First-principles data

r²SCAN gives MgIn7 [Fm-3m] a superconducting gap of 0.48 meV, a gap spread of 29 %, a London penetration depth of 32 nm, a coherence length of 310 nm, a Sommerfeld coefficient with phonon enhancement of 13 mJ/(K² mol of formula units) and a states of both spins at Fermi level of 0.38 per eV per atom.

r²SCAN predicts that MgO [Fm-3m] has a density of 3.60 g/cm³, an energy above competing phases of -1570 meV/atom and a cohesive energy of 5.25 eV/atom. As measured, it has a density of 3.58 g/cm³ (magnesia) and a cohesive energy of 1000 kJ/mol.

r²SCAN+rVV10 predicts that a self-trapped hole in YBiSe3 [P21/m] (remark: no self-trapped carrier was found) has a trapping energy of 0.00 eV.

r²SCAN predicts that KLi2BO3 [Pnma] has a nearest neighbours (B–O) of 1.38 Å, a nearest neighbours (Li–O) of 1.86 Å and a nearest neighbours (K–O) of 2.62 Å.

r²SCAN+rVV10 predicts that CsTh2As2P [P-3m1] has a bulk modulus of 53 GPa.

r²SCAN+U gives MgFeF<sub>4</sub> [Cmmm] (at 300 K) a median free path (heat carriers) of 13 nm, a median speed (heat carriers) of 3.1 km/s and a median lifetime (heat carriers) of 4.0 ps.

r²SCAN predicts that the (11-20) surface of KIrF6 [R-3m] (3.8 Å film) has a net magnetic moment of 0.25 μB per atom.

r²SCAN gives the (114) surface of Sr2Mn3As2O2 [I4/mmm] (ending in half a plane of Mn over SrAs) a work function of 3.42 eV.

TM gives SrMg<sub>6</sub>Ga<sub>2</sub> [P4/mmm] (remark: doubtful: the cell isn't fully relaxed) a density of states within about 0.4 eV of the Fermi level of 0.383 states/eV per atom.

r²SCAN predicts that Zr3PdZn2 [P4/mmm] has a resistivity times mean free path along worst axis of 24.0 ×10⁻¹⁶ Ω m².

r²SCAN + SOC predicts that Ca<sub>3</sub>SnTe<sub>4</sub> [P4/mmm] (remark: The undoped crystal's own electrons and holes change the coefficient by 10 μV/K or more up to 10¹⁸ per cm³ at 900 K, and the second set's often at heavier doping and lower temperature too. Those values hang on the gap, and on giving electrons and holes the same relaxation time. r2SCAN usually makes a gap too narrow. HSE06 gives these bands a gap of 0.86 eV) has a undoped carriers of each sign (600 K) of 3.8e+16 per cm³ and a undoped carriers of each sign (900 K) of 6.5e+17 per cm³.

r²SCAN predicts that AuO [C2/m] has a r2SCAN gap without the coupling of 0.16 eV.

LDA gives Ga3AlP2As2 [Pmm2] (remark: doubtful: it includes the strain energy of another functional's geometry) a formation energy of -0.39 eV per atom.

r²SCAN+rVV10 gives hexagonal MoS<sub>2</sub>(0001)/Ba<sub>3</sub>P<sub>2</sub>O<sub>8</sub>(0001) a work of separation of 0.328 J/m², a shortest distance across of 3.53 Å and an interface dipole of 0.474 eV.

r²SCAN predicts that Sr<sub>4</sub>AuZn [P4/mmm] has an electrons per atom (filled shells, Au 5d) of 9.9, a band centre from the Fermi level (filled shells, Au 5d) of -4.53 eV, an electrons per atom (filled shells, Zn 3d) of 10 and a band centre from the Fermi level (filled shells, Zn 3d) of -7.10 eV.

r²SCAN gives V<sub>2</sub>CrGe<sub>6</sub> [C222] a mean spins with what they induce (Cr) of 1.97 μB.

r²SCAN+rVV10 gives Cu<sub>3</sub>Au(100)/ZnAs(100) (remark: this method failed a lab check: work of separation) a work of separation of 1.91 J/m².

WC predicts that V<sub>Cs</sub><sup>0</sup> (site 4 of 4) in Cs<sub>4</sub>Sb<sub>2</sub>O<sub>5</sub> [Cm] (44-atom cell, from the pure elements) (remark: doubtful: it includes the strain energy of another functional's geometry) has a formation energy of 3.34 eV.

r²SCAN predicts that amorphous Fe58B26Ta16 (remark: a learned potential made the glass) has a density of 9.63 g/cm³.

r²SCAN predicts that FeNiAu2 [P4mm] has a magnetisation of 0.78 T and a spin polarisation at Fermi level of -35 %.

r²SCAN+rVV10 with HSE06 band edges predicts that Al<sub>Zn</sub> in Zn<sub>2</sub>SnSe<sub>4</sub> [I-4] (site 2c at 0 0.5 0.25, in the growth that favours it most) has a formation energy with Fermi level in mid gap of 0.08 eV.

r²SCAN+U gives Na3V(SO4)3 [P-1] an elastic constant (C11) of 57.7 GPa, an elastic constant (C12) of 28.8 GPa, an elastic constant (C13) of 29.5 GPa, an elastic constant (C22) of 70.2 GPa, an elastic constant (C23) of 36.8 GPa and an elastic constant (C33) of 83.0 GPa.

r²SCAN predicts that CaAgAs<sub>2</sub> [Pnma] has a spread of the superconducting gap over the Fermi surface in r2SCAN of 47 %, a coherence length without defects in r2SCAN of 163 nm, a London penetration depth without defects in r2SCAN of 89 nm, a product of λ and the phonons' mean square energy in r2SCAN of 120 meV² and a logarithmic mean energy of the phonons that couple in r2SCAN of 11.2 meV.

r²SCAN with HSE06 band edges gives N on As's site in ZnAs2 [P21/c] (site 4e at 0.07 0.74 0.89, in the growth that favours it most) a formation energy with Fermi level in mid gap of 2.01 eV.